Formula; Symmetry; Functional; Remark; Result; expt.
rhombohedral HgCdO₂ (mercury cadmium oxide); No. 166; r²SCAN; -; "optical dielectric constant 5.08; ionic dielectric constant ε_ion 3.37; optical refractive index 2.25; optical birefringence 0.352; R (below Eg) 0.148; electronic part of the polarisability (αel) 9.03 Å³ per formula unit"; -
tetragonal Cu₂WTe₄ (copper tungsten telluride); No. 111; r2SCAN and r2SCAN+rVV10; -; "optical dielectric constant 9.19; ionic dielectric constant ε_ion 0.71; optical refractive index 3.03; optical birefringence 0.337; R (below Eg) 0.254; electronic part of the polarisability (αel) 34.6 Å³ per formula unit"; -
hexagonal KMn(CO₃)F; No. 188; r2SCAN+U and HSE06; -; "optical dielectric constant 2.40; ionic dielectric constant ε_ion 4.14; optical refractive index 1.55; optical birefringence 0.116; R (below Eg) 0.046; electronic part of the polarisability (αel) 7.28 Å³ per formula unit"; -
orthorhombic N₂H₉InP₂O₈; No. 43; r²SCAN; has imaginary modes; "optical dielectric constant 2.64; optical refractive index 1.62; optical birefringence 0.017; R (below Eg) 0.056; electronic part of the polarisability (αel) 16.6 Å³ per formula unit; highest polar LO phonon frequency 3374 cm-1"; -
Sr3GeSe4; Pmm2; r2SCAN and r2SCAN+rVV10; -; "optical dielectric constant 6.66; ionic dielectric constant ε_ion 55.8; optical refractive index 2.58; optical birefringence 0.324; R (below Eg) 0.195; electronic part of the polarisability (αel) 36.2 Å³ per formula unit"; -
orthorhombic CsBeF₃ (cesium beryllium fluoride); No. 62; HSE; -; "optical dielectric constant 1.94; optical refractive index 1.39; optical birefringence 0.003; R (below Eg) 0.027; electronic part of the polarisability (αel) 5.19 Å³ per formula unit"; -
trigonal BaCaFe₄O₈ (barium calcium iron oxide); No. 162; PBEsol+U; -; "optical dielectric constant 4.90; ionic dielectric constant ε_ion 14.0; optical refractive index 2.21; optical birefringence 0.166; R (below Eg) 0.143; electronic part of the polarisability (αel) 26.0 Å³ per formula unit"; -
orthorhombic Zr₂Se₃S; No. 31; r2SCAN and r2SCAN+rVV10; -; "optical dielectric constant 9.65; ionic dielectric constant ε_ion 25.6; optical refractive index 3.11; optical birefringence 1.097; R (below Eg) 0.263; electronic part of the polarisability (αel) 27.0 Å³ per formula unit"; -
trigonal Sc₂CF₂; No. 164; HSE; -; "optical dielectric constant 5.85; optical refractive index 2.42; optical birefringence 0.795; R (below Eg) 0.172; electronic part of the polarisability (αel) 8.96 Å³ per formula unit"; -
monoclinic PbCo₂(HPO₃)₃; No. 8; r2SCAN+U and HSE06; -; "optical dielectric constant 3.19; ionic dielectric constant ε_ion 11.8; optical refractive index 1.79; optical birefringence 0.044; R (below Eg) 0.080; electronic part of the polarisability (αel) 21.0 Å³ per formula unit"; -
monoclinic InGeF₇; No. 4; HSE; -; "optical dielectric constant 2.23; optical refractive index 1.49; optical birefringence 0.010; R (below Eg) 0.039; electronic part of the polarisability (αel) 7.63 Å³ per formula unit"; -
BiScS3; R3c; r²SCAN; -; optical dielectric constant 9.37; -
monoclinic VSiO₃; No. 15; r2SCAN+U and HSE06; -; "optical dielectric constant 3.39; ionic dielectric constant ε_ion 3.05; optical refractive index 1.84; optical birefringence 0.093; R (below Eg) 0.088; electronic part of the polarisability (αel) 5.57 Å³ per formula unit"; -
monoclinic SrSn(AsO₄)₂; No. 12; r²SCAN; has imaginary modes; "optical dielectric constant 3.06; optical refractive index 1.75; optical birefringence 0.034; R (below Eg) 0.074; electronic part of the polarisability (αel) 16.7 Å³ per formula unit; highest polar LO phonon frequency 949 cm-1"; -
monoclinic MnP₂O₈; No. 15; HSE; -; "optical dielectric constant 3.45; optical refractive index 1.86; optical birefringence 0.215; R (below Eg) 0.090; electronic part of the polarisability (αel) 14.6 Å³ per formula unit"; -
trigonal Cs₂TcF₆ (cesium technetium fluoride); No. 164; r2SCAN and HSE06; -; "optical dielectric constant 2.33; ionic dielectric constant ε_ion 3.77; optical refractive index 1.53; optical birefringence 0.030; R (below Eg) 0.043; electronic part of the polarisability (αel) 12.4 Å³ per formula unit"; -
orthorhombic V₂O₃ (vanadium oxide); No. 45; HSE; -; "optical dielectric constant 5.07; optical refractive index 2.25; optical birefringence 0.008; R (below Eg) 0.148; electronic part of the polarisability (αel) 7.15 Å³ per formula unit"; -
BiZrTaO6; P-31c; HSE; -; "optical dielectric constant 4.92; optical refractive index 2.22; optical birefringence 0.094; R (below Eg) 0.143; electronic part of the polarisability (αel) 16.8 Å³ per formula unit"; -
orthorhombic KTeF₅; No. 57; r²SCAN; -; "optical dielectric constant 2.11; ionic dielectric constant ε_ion 2.30; optical refractive index 1.45; optical birefringence 0.029; R (below Eg) 0.034; electronic part of the polarisability (αel) 7.82 Å³ per formula unit"; -
fergusonite TbTaO₄; -; r²SCAN; -; "optical dielectric constant 4.31; ionic dielectric constant ε_ion 14.4; optical refractive index 2.08; optical birefringence 0.116; R (below Eg) 0.122; electronic part of the polarisability (αel) 9.29 Å³ per formula unit"; -
monoclinic Li₃Y(BO₃)₂; No. 14; HSE; -; "optical dielectric constant 2.71; optical refractive index 1.64; optical birefringence 0.064; R (below Eg) 0.059; electronic part of the polarisability (αel) 10.6 Å³ per formula unit"; -
monoclinic SrPtGeO₅; No. 15; r²SCAN; has imaginary modes; "optical dielectric constant 5.68; optical refractive index 2.38; optical birefringence 0.047; R (below Eg) 0.167; electronic part of the polarisability (αel) 15.0 Å³ per formula unit; highest polar LO phonon frequency 784 cm-1"; -
MnP2O6; C2/c; HSE; -; "optical dielectric constant 2.64; optical refractive index 1.63; optical birefringence 0.019; R (below Eg) 0.057; electronic part of the polarisability (αel) 9.22 Å³ per formula unit"; MnP2O6 (amorphous): refractive index = 1.577 (at 546.06 nm, melt-quenched glass)
orthorhombic CuGaTeS; No. 24; HSEsol; -; "optical dielectric constant 8.11; lowest optical phonon frequency at Γ 61 cm-1; ω_max(Γ) with LO–TO splitting 343 cm-1"; -